Cr3Se4 (#164) | HSE06 | calculated gap of one spin 1.95 eV